Within LDA against the same mixture relaxed again, HfTaC2 (R-3m) (compare: mixture) is found to have an energy above the competing phase assemblage in the local-density approximation of -14 meV/atom.